DFT results

compound & symmetry & method & result \\
\hline
rhombohedral Ga$_5$As$_4$Sb & R3m, no. 160 & PET-MAD-S 1.6+D3(BJ) (machine-learned potential) & cell volume (hexagonal axes, 30 atoms) 708.3 Å³ \\
SiGe & I-4m2 & r²SCAN & cell volume 67.72 Å³; number of formula units Z 2; volume per atom 16.93 Å³ \\
tetragonal scheelite VBiO$_4$ & I4$_1$/a, no. 88 & PET-OMAD-S (machine-learned potential) & cell volume (24 atoms) 301.8 Å³ \\
monoclinic HfKRbS$_3$ & C2/c, no. 15 & r²SCAN+rVV10 & cell volume (24 atoms) 709.0 Å³ \\
rhombohedral GaBNSb & R3m, no. 160 & rev-vdW-DF2 & cell volume (hexagonal axes, 12 atoms) 184.6 Å³; volume per atom 15.39 Å³ \\
KIrBeH6 & P312 & r²SCAN & cell volume 94.50 Å³; number of atoms in the cell 9 \\
monoclinic GaAlO$_3$ & - & SevenNet-0 (machine-learned potential) & cell volume (20 atoms) 207.7 Å³; volume per atom 10.38 Å³ \\
monoclinic ZrGe$_3$O$_8$ & Pm, no. 6 & PBEsol & cell volume 161.6 Å³; number of formula units Z 1 \\
monoclinic In$_2$Li$_2$SiS$_6$ & Cc, no. 9 & BEEF-vdW & cell volume 1012 Å³; number of atoms in the cell 44 \\
orthorhombic AuY$_2$Te & Cmcm, no. 63 & r²SCAN & cell volume (16 atoms) 428.0 Å³ \\
magnesite (MgCO$_3$) & R-3c, no. 167 & LAK & cell volume (hexagonal axes) 278.4 Å³; number of atoms in the cell 30 \\
NbRu2Ni & P4/mmm & PBEsol & cell volume 53.95 Å³; number of atoms in the cell 4 \\
IrAs3 & Im-3 & OFR2 & cell volume 611.5 Å³; number of formula units Z 8 \\
rhombohedral AlSc$_3$O$_6$ & R32, no. 155 & PBEsol & cell volume (hexagonal axes, 60 atoms) 647.4 Å³ \\
rhombohedral ZnRh$_2$Ba$_2$ & R-3m, no. 166 & r²SCAN & cell volume (hexagonal axes, Z = 3) 497.6 Å³; volume per atom 33.17 Å³ \\
orthorhombic Ga$_3$Ni$_2$Sr & Cmcm, no. 63 & r²SCAN & cell volume (Z = 4) 406.3 Å³ \\